compound, space group, case, method, result
barysilite (Pb8MnSi6O21), -, -, r2SCAN+U, number of electrons in occupied 6s states per Pb atom 1.8; mean energy of the filled lead 6s states measured from the valence band edge -5.91 eV; number of electrons in occupied 6p states per Pb atom 1.0; mean energy of the filled lead 6p states measured from the valence band edge -3.60 eV; number of electrons in occupied 3d states per Mn atom 5.2; mean energy of the filled manganese 3d states measured from the valence band edge -1.92 eV
Mg2Cu3Si, P63/mmc, -, DFT (r2SCAN), temperature coefficient of resistivity at 300 K 0.39 % per K; electrical resistivity at 77 K 0.77 micro-ohm cm; 8 nm wire resistivity at 300 K along the best of three axes 12 micro-ohm cm; current-weighted electron mean free path at 300 K 22 nm; Drude momentum relaxation time at 300 K 23 fs; electronic thermal conductivity from the Wiedemann–Franz law at 300 K 100 W/m·K
ordered GaSb0.25As0.75, P-43m, "3d core orbital of antimony, reference: antimony, in space group 166", DFT (r2SCAN), binding energy relative to the valence band maximum 527.48 eV; core-level binding energy shift -0.72 eV; initial-state BE shift -1.17 eV; final-state contribution to the core-level shift 0.45 eV
Ca3MnN3, P63/m, -, DFT (r2SCAN), net magnetization 0.00 μB/atom